RhAl3S6 in R-3 by DFT (PBEsol) -> cell volume V (hexagonal axes) 516.3 Å³, number of formula units Z 3
KCuS in Pnma by HSE06 hybrid DFT -> unit cell volume (Z = 4) 386.6 Å³, volume per atom 32.22 Å³
LuNi2Ge2 in Fmmm by HSE06 hybrid DFT -> volume of the unit cell 310.9 Å³, number of formula units Z 4
LuScAl4S8 in C2/m by HSE06 hybrid DFT -> cell volume V (28 atoms) 548.6 Å³